First-principles data

When CuCr2WO8 in Cmmm is calculated with r²SCAN+U, the O 2p PDOS per atom integrated over occupied states is 4.9 and the barycentre of the filled part of the O 2p band referenced to the Fermi energy is -3.91 eV. When rhombohedral As3Sn4 in R-3m is calculated with PBEsol + spin-orbit coupling, the temperature coefficient of resistivity at room temperature is 0.35 % per K, the specific electrical resistance at 77 K is 3.4 uOhm cm, the ρ_wire (8 nm, 300 K, best of three axes) is 30 uOhm cm, the current-weighted average electron MFP ⟨ℓ⟩ at room temperature is 9.7 nm, the Drude scattering time τ at room temperature is 9.2 fs and the electronic heat conductivity λe at room temperature by the Wiedemann–Franz–Lorenz law is 40 W/mK. We ran r²SCAN+rVV10 on monoclinic Au3Sb2Sn2 in C2/m and found that its worst-axis resistivity scaling figure of merit ρ0 × λ is 22.3 ×10⁻¹⁶ Ω m². We ran r2SCAN on AgCuInTe3 in Cm and found that its crystal density is 6.067 g cm⁻³, its mean nearest-neighbor separation is 2.629 angstrom, its lattice parameter a is 14.72 angstrom, its unit-cell edge length b is 4.351 angstrom, its lattice parameter c is 6.320 angstrom and its angle β between the conventional lattice vectors a and c is 115.2 degrees. When substitutional Be on the B site in monoclinic BBiO3 in P21/c (in the growth that favours it most) is calculated with r²SCAN with HSE06 band edges (remark: further charges may be stable), the defect formation energy at the valence band maximum (q = +1) is 2.79 eV, the defect formation energy at the valence band maximum (q = 0) is 1.99 eV and the defect formation energy at the valence band maximum (q = -1) is 2.38 eV. When orthorhombic PRu2 in Pnma is calculated with r2SCAN, the imaginary part of the dielectric constant due to interband transitions at 0.5 eV is 60, the imaginary part of the dielectric constant due to interband transitions at 0.75 eV is 48, the imaginary part of the dielectric constant due to interband transitions at 1 eV is 41, the imaginary part of the dielectric constant due to interband transitions at 1.25 eV is 28, the imaginary part of the dielectric constant due to interband transitions at 1.5 eV is 31 and the imaginary part of the dielectric constant due to interband transitions at 2 eV is 31. We ran r²SCAN+rVV10 on TaN(11-20) [P-62m]/trigonal CaCd2Sb2(10-11) and found that its shortest nearest-neighbour distance across the interface is 2.34 angstrom. When TaNb5 in Cmmm is calculated with r2SCAN, the absorption cross section per particle volume (C_abs/V) for a small sphere immersed in water, 400 to 700 nm is 13 μm²/μm³ and the absorption cross section per particle volume (C_abs/V) for a small sphere immersed in water, 700 to 1350 nm is 4.6 μm²/μm³. We ran r2SCAN on triclinic O5Se2Sr in P-1 and found that its atomic volume is 16 Å³ per atom. We ran PBEsol on the tetragonal Ni2SnU2 (100) surface in P4/mbm (6.7 Å film) and found that its magnetic moment is 0.4 Bohr magnetons per atom. When rhombohedral INaO6Sr2 in R-3 is calculated with r²SCAN+D4, the calculated energy band gap is 3.6 eV. We ran MACE-MPA-0+D3(BJ) (machine-learned potential) on orthorhombic Ba3O12SrTi4 in Amm2 and found that its minimum optical phonon frequency ω_min at the Γ point (imaginary modes negative) is -117.6 1/cm. We ran PBEsol on hexagonal Al3CoCu2Sc3 in P-62m and found that its electronic density of states near the Fermi level (within about 0.2 eV) is 0.912 states/eV per atom. We ran r2SCAN on LaIrSi in P4/nmm and found that its Si 3p PDOS per atom integrated over occupied states is 2.7 and its centre of gravity of the occupied Si 3p states with respect to the top of the valence band is -3.73 eV. We ran r²SCAN+U and HSE06 on La2MnTiO6 in P21/c and found that its clamped-ion dielectric permittivity ε(∞) is 4.81, its ionic dielectric constant is 30.5, its refractive index n is 2.19, its optical anisotropy Δn is 0.029, its optical reflectivity at photon energies below Eg is 0.140 and its electronic polarizability is 17.1 Å³ per formula unit. We ran GW (G₀W₀@r²SCAN) on rhombohedral Sb2Se3 (start: r²SCAN) and found that its calculated energy band gap is 0.4 eV. Experimentally, Sb2Se3 (orthorhombic, Pnma) has a band gap of 1.2 eV (0 K, approximate). When monoclinic F4OZn3 in Cc is calculated with r2SCAN, the energy above the ground-state hull is 95 meV/atom, the cohesive energy (E_coh) is 3.60 eV atom⁻¹ and the crystal density is 5.15 g cm⁻³. We ran r²SCAN-L on monoclinic Hg4S2SnTe3 in Cm and found that its calculated energy band gap is 0.0 eV. When CaAg2In in Fm-3m is calculated with PBEsol, the atomic volume is 21 Å³ per atom. When substitutional Co on the Zn site in monoclinic B2O6TiZn in P21/c is calculated with r²SCAN with HSE06 band edges (remark: further charges may be stable; Its formation energy is below zero at every Fermi level, so either the crystal takes up this defect in bulk, or a competing phase that would limit it isn't listed), the zero-phonon transition energy for electron capture by the q = +1 defect is 2.67 eV, the reorganisation energy λ for electron capture by a centre of charge +1 is 0.80 eV, the average phonon energy ⟨ħω⟩ for electron trapping at a defect of charge +1 is 86 meV, the lower-bound Huang-Rhys factor for capture of an electron by the defect with charge +1 is 9.3, the classical activation energy for non-radiative electron capture by a centre of charge +1 is 1.09 eV and the emission peak energy for radiative electron capture in charge state +1 is 1.87 eV. When trigonal Mg6Pd2Zn in P-3m1 is calculated with r2SCAN, the PDOS(EF) of palladium 4d orbitals per eV per atom of Pd is 0.099 and the PDOS(EF) of zinc 3d orbitals per eV per atom of Zn is 0.003. We ran HSE06 on NiC2N2SeS in Cm (-1.5% uniaxial strain along [010]) and found that its calculated energy band gap is 2.2 eV. When rhombohedral O2SnV in R-3m is calculated with r2SCAN, the electronic density of states near the Fermi level (within about 0.2 eV) is 0.318 states/eV per atom, the average vF is 4.630 10⁵ m/s, the spin polarization near EF is 71.23 % and the highest spin magnetic moment among all atomic sites is 1.660 μ_B. When cubic ordered InSb0.75As0.25 in P-43m is calculated with r²SCAN+rVV10, the mean linear expansion coefficient α at 100 K is 2.8 ×10⁻⁶ K⁻¹, the mean linear expansion coefficient α at 200 K is 4.8 ×10⁻⁶ K⁻¹, the mean linear expansion coefficient α at room temperature is 5.3 ×10⁻⁶ K⁻¹, the mean linear expansion coefficient α at 400 K is 5.5 ×10⁻⁶ K⁻¹, the mean linear expansion coefficient α at 500 K is 5.6 ×10⁻⁶ K⁻¹ and the mean linear expansion coefficient α at 700 K is 5.6 ×10⁻⁶ K⁻¹. We ran r2SCAN on monoclinic Au2LaO4 in C2/c and found that its root mean square displacement (RMSD) of La along the crystallographic a axis at 298 K is 0.078 angstrom, its rms displacement of La along the b axis at 298 K is 0.074 angstrom, its u_rms,∥c(La, 298 K) is 0.076 angstrom, its root mean square displacement (RMSD) of Au along the crystallographic a axis at 298 K is 0.075 angstrom, its rms displacement of Au along the b axis at 298 K is 0.069 angstrom and its u_rms,∥c(Au, 298 K) is 0.075 angstrom. When Ca3Fe2O5Br2 in I4/mmm (-1.5% biaxial strain in the (001) plane) is calculated with r²SCAN+D3(BJ) (remark: doubtful: the k-mesh, or the interpolation on it, may be too coarse), the magnetic moment is 0.7 Bohr magnetons per atom. We ran HSE06 + spin-orbit coupling on rhombohedral As2SSe2 in R3m and found that its intrinsic electrical conductivity in the a direction divided by the relaxation time at 600 K is 0.0011 ×10¹⁸ per Ω m s, its intrinsic electrical conductivity in the a direction divided by the relaxation time at 900 K is 0.050 ×10¹⁸ per Ω m s, its relaxation-time-normalized electrical conductivity of the undoped crystal parallel to the c axis at 600 K is 0.00039 ×10¹⁸ per Ω m s and its relaxation-time-normalized electrical conductivity of the undoped crystal parallel to the c axis at 900 K is 0.018 ×10¹⁸ per Ω m s. We ran PET-MAD-S 1.6 (machine-learned potential) on Ba3Lu2O7 in I4/mmm (at 6 GPa) and found that its minimum optical phonon frequency ω_min at the Γ point (imaginary modes negative) is 59.93 1/cm. When monoclinic NiS4W in P2/c is calculated with PBEsol+DMFT, the maximum long-time d-shell magnetic moment in the paramagnetic phase is 0.138 μ_B, the largest instantaneous d-electron local moment is 0.988 μ_B and the quasi-particle mass in units of the bare band mass is 1.141. We ran r²SCAN and r²SCAN+rVV10 on monoclinic GeS7Sb4 in P21/m and found that its clamped-ion dielectric permittivity ε(∞) is 11.0, its ionic dielectric constant is 38.7, its refractive index n is 3.32, its optical anisotropy Δn is 0.866, its optical reflectivity at photon energies below Eg is 0.288 and its electronic polarizability is 53.6 Å³ per formula unit. We ran r2SCAN on tetragonal AgCScY2 in P4/mmm and found that its DOS at the Fermi level is 0.69 per eV per atom. When orthorhombic (NH4)2Mg3(SO4)3(OH)2·2H2O in Cmc21 is calculated with r²SCAN+rVV10, the distance between the nearest hydrogen and oxygen atoms is 0.97 angstrom, the distance between the nearest nitrogen and hydrogen atoms is 1.02 angstrom, the distance between the nearest sulfur and oxygen atoms is 1.47 angstrom and the distance between the nearest magnesium and oxygen atoms is 2.03 angstrom.